Simulation summary

LDA run on HfV2Al2In2 [Imm2] (remark: doubtful: it includes the strain energy of another functional's geometry) finished: ΔE_mix vs. I4/mmm HfV2In4 and I4/mmm HfV2Al4 = 22.68 meV per atom